{"compound": "Tl2PtCl6", "space_group": "Fm-3m", "method": "r2SCAN with spin–orbit coupling", "undoped Seebeck coefficient with scattering by density of states (900 K) [μV/K]": -825}
{"compound": "SrCaSn2Te4", "space_group": "P2/m, no. 10", "method": "HSE06 with spin–orbit coupling", "undoped Seebeck coefficient with scattering by density of states (900 K) [μV/K]": 91}
{"compound": "LaBi3S6", "space_group": "P21/m, no. 11", "method": "r2SCAN with spin–orbit coupling", "remark": "The undoped crystal's own electrons and holes change the coefficient by 10 μV/K or more up to 10¹⁸ per cm³ at 900 K, and the second set's often at heavier doping and lower temperature too. Those values hang on the gap, and on giving electrons and holes the same relaxation time. r2SCAN usually makes a gap too narrow. HSE06 gives these bands a gap of 1.32 eV", "undoped Seebeck coefficient with scattering by density of states (600 K) [μV/K]": -523, "undoped Seebeck coefficient with scattering by density of states (900 K) [μV/K]": -379}
{"compound": "Bi4GeS7", "space_group": "Cm", "method": "HSE06 with spin–orbit coupling", "undoped Seebeck coefficient with scattering by density of states (300 K) [μV/K]": -925, "undoped Seebeck coefficient with scattering by density of states (600 K) [μV/K]": -466, "undoped Seebeck coefficient with scattering by density of states (900 K) [μV/K]": -311}
{"compound": "scrutinyite (lead dioxide)", "method": "r2SCAN with spin–orbit coupling", "remark": "The undoped crystal's own electrons and holes change the coefficient by 10 μV/K or more up to 10²¹ per cm³ at 300 K, up to 10²¹ at 600 K and up to 10²¹ at 900 K, and the second set's often at heavier doping and lower temperature too. Those values, of which some even have their sign reversed, hang on the overlap, and on giving electrons and holes the same relaxation time. r2SCAN can close a real gap", "undoped Seebeck coefficient with scattering by density of states (300 K) [μV/K]": -106, "undoped Seebeck coefficient with scattering by density of states (600 K) [μV/K]": -61, "undoped Seebeck coefficient with scattering by density of states (900 K) [μV/K]": -49}
{"compound": "La3Ga4Cl", "space_group": "I4/mcm", "method": "r2SCAN with spin–orbit coupling", "remark": "The undoped crystal's own electrons and holes change the coefficient by 10 μV/K or more up to 10²¹ per cm³ at 300 K, up to 10²¹ at 600 K and up to 10²¹ at 900 K, and the second set's often at heavier doping and lower temperature too. Those values, of which some even have their sign reversed, hang on the overlap, and on giving electrons and holes the same relaxation time. r2SCAN can close a real gap. HSE06 gives these bands no gap", "undoped Seebeck coefficient with scattering by density of states (300 K) [μV/K]": 15, "undoped Seebeck coefficient with scattering by density of states (600 K) [μV/K]": 21, "undoped Seebeck coefficient with scattering by density of states (900 K) [μV/K]": 23}
{"compound": "ZrCuGeAs", "space_group": "P4/nmm, no. 129", "method": "r2SCAN with spin–orbit coupling", "remark": "The undoped crystal's own electrons and holes change the coefficient by 10 μV/K or more up to 10²¹ per cm³ at 300 K, up to 10²¹ at 600 K and up to 10²¹ at 900 K, and the second set's often at heavier doping and lower temperature too. Those values, of which some even have their sign reversed, hang on the overlap, and on giving electrons and holes the same relaxation time. r2SCAN can close a real gap", "undoped Seebeck coefficient with scattering by density of states (900 K) [μV/K]": 9}
{"compound": "WMo3S8", "space_group": "P-6m2, no. 187", "method": "r2SCAN with spin–orbit coupling", "remark": "The undoped crystal's own electrons and holes change the coefficient by 10 μV/K or more up to 10¹⁸ per cm³ at 900 K, and the second set's often at heavier doping and lower temperature too. Those values hang on the gap, and on giving electrons and holes the same relaxation time. r2SCAN usually makes a gap too narrow", "undoped Seebeck coefficient with scattering by density of states (600 K) [μV/K]": 697, "undoped Seebeck coefficient with scattering by density of states (900 K) [μV/K]": 487}
{"compound": "Ge2TeSe", "space_group": "R3m, no. 160", "method": "HSE06 with spin–orbit coupling", "undoped Seebeck coefficient with scattering by density of states (300 K) [μV/K]": -60, "undoped Seebeck coefficient with scattering by density of states (600 K) [μV/K]": 24, "undoped Seebeck coefficient with scattering by density of states (900 K) [μV/K]": 25}
{"compound": "IrBiAs", "space_group": "P21/c, no. 14", "method": "r2SCAN with spin–orbit coupling", "remark": "The undoped crystal's own electrons and holes change the coefficient by 10 μV/K or more up to 10¹⁸ per cm³ at 300 K, up to 10²⁰ at 600 K and up to 10²⁰ at 900 K, and the second set's often at heavier doping and lower temperature too. Those values hang on the gap, and on giving electrons and holes the same relaxation time. r2SCAN usually makes a gap too narrow. HSE06 gives these bands a gap of 0.35 eV", "undoped Seebeck coefficient with scattering by density of states (300 K) [μV/K]": 5, "undoped Seebeck coefficient with scattering by density of states (600 K) [μV/K]": -58, "undoped Seebeck coefficient with scattering by density of states (900 K) [μV/K]": -73}
{"compound": "SrYCuSe3", "space_group": "Cmcm", "method": "HSE06 with spin–orbit coupling", "undoped Seebeck coefficient with scattering by density of states (900 K) [μV/K]": -617}
{"compound": "HfRuIrAl", "space_group": "F-43m, no. 216", "method": "HSE06 with spin–orbit coupling", "undoped Seebeck coefficient with scattering by density of states (300 K) [μV/K]": 784, "undoped Seebeck coefficient with scattering by density of states (600 K) [μV/K]": 391, "undoped Seebeck coefficient with scattering by density of states (900 K) [μV/K]": 264}
{"compound": "molybdenum disulfide (MoS2)", "space_group": "P-6m2, no. 187", "method": "HSE06 with spin–orbit coupling", "undoped Seebeck coefficient with scattering by density of states (900 K) [μV/K]": 453}
{"compound": "SrBiBS4", "space_group": "C2/m, no. 12", "method": "r2SCAN with spin–orbit coupling", "undoped Seebeck coefficient with scattering by density of states (900 K) [μV/K]": 217}
{"compound": "CuMgInTe3", "space_group": "Cm", "method": "HSE06 with spin–orbit coupling", "undoped Seebeck coefficient with scattering by density of states (600 K) [μV/K]": -990, "undoped Seebeck coefficient with scattering by density of states (900 K) [μV/K]": -647}
{"compound": "CdZnTe2", "space_group": "P3m1, no. 156", "method": "HSE06 with spin–orbit coupling", "undoped Seebeck coefficient with scattering by density of states (900 K) [μV/K]": -775}